Calculated properties

orthorhombic SrCa<sub>2</sub>SnH<sub>2</sub> [Cmcm, No. 63] was studied in r²SCAN, where its magnitude of the Ca quadrupole coupling constant equals 2.94 MHz, its highest ν<sub>NQR</sub>(Ca) equals 0.627 MHz, its tin electric field gradient (V<sub>zz</sub>) equals -8.03 ×10²¹ V/m², its η<sub>Q</sub>(Sn) equals 0.43, its hydrogen electric field gradient (V<sub>zz</sub>) equals 0.066 ×10²¹ V/m² and its η<sub>Q</sub>(H) equals 0.97.
Within r²SCAN, YIn(BO3)2 [R-3] is found to have a magnitude of the O quadrupole coupling constant of 4.07 MHz and a highest ν<sub>NQR</sub>(O) of 1.11 MHz.
Ti4CoN2 [Cmcm] was studied in r²SCAN, where its magnitude of the N quadrupole coupling constant equals 0.067 MHz and its highest ν<sub>NQR</sub>(N) equals 0.059 MHz.
Within r²SCAN, monoclinic Sc<sub>6</sub>Ge<sub>2</sub>BiSe<sub>3</sub> [C2/m, No. 12] is found to have a magnitude of the Bi quadrupole coupling constant of 31.4 MHz and a highest ν<sub>NQR</sub>(Bi) of 4.96 MHz.